yttrium indium oxide Y3InO [Pm-3m, #221] by DFT (r2SCAN) -> cell volume (5 atoms) 108.7 Å³
SrCaIn4As4 [P-3m1] by DFT (r2SCAN) -> cell volume (10 atoms) 276.7 Å³